DFT results

V₁₂Si₃As (Pmmm, #47) by DFT (r2SCAN) => ΔEf -0.52 eV atom⁻¹